Task: estimate the DFT-PBEsol result for CuAl2-type FeGe2.
Answer: unit cell volume 165.2 Å³ and number of atoms in the cell 12

Q: What does PET-OMat-S (machine-learned potential) give for Al6NiRhCo4 (space group No. 44)?
A: The unit cell volume (24 atoms) is 289.1 Å³.

Task: estimate the PET-MAD-S 1.6 (machine-learned potential) result for Sc2InN3 (space group Immm).
Answer: unit cell volume (12 atoms) 141.2 Å³

Q: What does DFT-r2SCAN give for Ir4Pr3Ge13 (space group No. 223)?
A: The cell volume V (40 atoms) is 758.0 Å³.

Task: estimate the PET-OMAD-S (machine-learned potential) result for Hg3Zn3Se3TeS2 (space group P31m).
Answer: unit cell volume (12 atoms) 300.9 Å³

Q: What does DFT-PBEsol give for V2HfTaN4 (space group No. 25)?
A: The unit-cell volume is 78.83 Å³ and the number of formula units Z is 1.

Q: What does SOGGA give for GaAg2Zr (space group No. 225)?
A: The volume of the conventional unit cell (Z = 4) is 276.3 Å³ and the volume per atom is 17.27 Å³.

Q: What does DFT-r2SCAN give for ordered Mg0.5Hg0.5InF5 (space group No. 2)?
A: The cell volume V (14 atoms) is 197.8 Å³.

Task: estimate the DFT-r2SCAN result for Fe3NiCs4O8 (space group No. 81).
Answer: volume of the unit cell 290.7 Å³, number of atoms in the cell 16 and volume per atom 18.17 Å³

Task: estimate the SCAN result for Na2CsSb (space group No. 225).
Answer: cell volume (Z = 4) 521.3 Å³

Q: What does TM give for InAgZr6 (space group No. 200)?
A: The unit cell volume is 171.7 Å³ and the number of atoms in the cell is 8.

Q: What does PET-OMat-S (machine-learned potential) give for RhKSe2 (space group No. 160)?
A: The volume of the conventional unit cell (hexagonal axes) is 282.6 Å³, the number of formula units Z is 3 and the volume per atom is 23.55 Å³.

Q: What does DFT-r2SCAN give for Ba4Al2Hf2O11 (space group P63/mmc)?
A: The cell volume V (Z = 4) is 1094 Å³.

Q: What does r²SCAN+D3(BJ) give for Ca3Ag2Zn (space group P2/m)?
A: The unit cell volume is 144.5 Å³, the number of atoms in the cell is 6 and the volume per atom is 24.08 Å³.

Task: estimate the PET-MAD-S 1.6 (machine-learned potential) result for Al2Te3 (space group No. 9).
Answer: unit cell volume (20 atoms) 650.2 Å³

Task: estimate the DFT-PBEsol result for NiRhYLa (space group No. 38).
Answer: conventional cell volume 167.9 Å³ and number of atoms in the cell 8

Q: What does DFT-r2SCAN give for Al3Pt2Sr (space group No. 12)?
A: The volume of the unit cell is 481.4 Å³ and the number of formula units Z is 4.

Q: What does DFT-r2SCAN give for Fe5VHf2B2 (space group No. 127)?
A: The cell volume V (Z = 2) is 223.2 Å³.

Q: What does DFT-HSE06 give for Al3RhIr2 (space group No. 65)?
A: The unit cell volume (12 atoms) is 158.6 Å³ and the volume per atom is 13.22 Å³.

Task: estimate the DFT-r2SCAN result for CdGa2SiP4 (space group I-42m).
Answer: conventional cell volume 332.0 Å³ and number of atoms in the cell 16

Task: estimate the PET-OMat-S (machine-learned potential) result for ordered Sc0.625Ga0.375N (space group No. 35).
Answer: cell volume (32 atoms) 350.1 Å³

Q: What does DFT-r2SCAN give for Cd2Au3PdCa2 (space group No. 156)?
A: The unit cell volume is 173.0 Å³ and the number of atoms in the cell is 8.

Task: estimate the RPBE result for V (space group Im-3m).
Answer: unit cell volume (2 atoms) 27.77 Å³ and volume per atom 13.89 Å³

Task: estimate the DFT-PBE result for EuMg2Pd (space group Cmcm).
Answer: unit cell volume (16 atoms) 383.7 Å³